Calculated properties

At the r2SCAN+SOC level, the (100) surface plane of tetragonal Au2CaSi2 (No. 139) (film thickness 10.8 Å) (remark: doubtful: it includes the strain energy of another functional's geometry) shows a surface energy per unit area of 1.00 J m-2.

At the the study of a defect (r2SCAN, along one configuration coordinate) level, the W_Mo defect in rhombohedral MoSr3O6 (No. 148) shows a defect luminescence FWHM at 300 K of 0.72 eV and a HR factor of the defect of 27.1.